Calculated properties

At the r2SCAN level, trigonal Ti$_{2}$GeO$_{6}$ (P$\bar{3}$1m, trigonal) shows a net moment per formula unit of 0.00 μB.
At the HSE06 level, triclinic IrAl$_{16}$Ga$_{7}$In$_{8}$O$_{48}$ (P1, triclinic) shows a net magnetic moment of 0.00 μB per formula unit.